DFT results

Compound  Space group  System  Method  Remark  Sommerfeld coefficient γ [mJ/(mol K²)]
CoMn  P3m1  +2.4% biaxial strain in (10-10), no Poisson relaxation  PBEsol+DMFT  -  15.520
RuAg₂Cu₃  P3m1  -  PBEsol+DMFT  -  13.746
TaWNb2Si4Sb4  I4mm  -  PBEsol+DMFT  -  9.55
Hf₄Ru  I4/m  -  PBEsol+DMFT  -  16.280
Fe₂NiB  I-4  -0.5% uniaxial deformation along [001]  PBEsol+DMFT  -  64.92
V2MoS8  Cmm2  at 0.5 GPa  PBEsol+DMFT  -  12.39
CoSe2  -  (001) film, about 10 Å thick  PBEsol+DMFT  -  10.161
Co₂Ag  I4/mmm  -  PBEsol+DMFT  -  96.75
Hf₄MoWPb₂  P4/mmm  -  PBEsol+DMFT  -  10.096
BaCaMo₄O₈  Amm2  +3.6% uniaxial deformation along [001]  PBEsol+DMFT  -  13.23
TaCo₂  Fd-3m  -  PBEsol+DMFT  -  17.448
YCoRuP2  F222  -  PBEsol+DMFT  -  7.235
Pt₄NiCu₅  P4/mmm  -  PBEsol+DMFT  -  27.68
NiAuCu₂  R3m  -  PBEsol+DMFT  -  10.268
HfMn₂AsP  I4mm  -  PBEsol+DMFT  -  12.095
Ni₈AgAu  P2/m  -  PBEsol+DMFT  -  257.2
TiCo3Al2  P4/mmm  -  PBEsol+DMFT  -  18.000
ScRh₂In  Fm-3m  -  PBEsol+DMFT  -  1.976
WTiMoS₆  P3m1  -  PBEsol+DMFT  -  3.555
TaMoRhPt  Pmmm  -  PBEsol+DMFT  -  5.648
TaPdIn  Cmcm  -  PBEsol+DMFT  -  2.763
Tb₂MnCo₃Si₄  C222  -  PBEsol+DMFT  -  20.08
Ti₃InN  Pm-3m  (001) in-plane biaxial strain of +1%  PBEsol+DMFT  -  13.815
Sc₃NiZn₂  P4/mmm  -  PBEsol+DMFT  -  10.854
V2GaC  P63/mmc  -  PBEsol+DMFT  -  6.536
HfTi2V2N5  I4/mmm  (110) surface, 6.3 Å film  PBEsol+DMFT  -  41.56
CoPt2Ni  I4/mmm  -  PBEsol+DMFT  -  64.48
CaScNi₂Al₄  Amm2  (0 1 0) surface, 4.0 Å thick film  PBEsol+DMFT  -  13.064
TiCu2Al4  R-3m  -  PBEsol+DMFT  -  5.922
L12 NbRu₃  -  -  PBEsol+DMFT  -  12.668
FeIr₇  Fm-3m  -  PBEsol+DMFT  not the ground state  26.472
γ′-TaCo₃  -  -  PBEsol+DMFT  -  11.492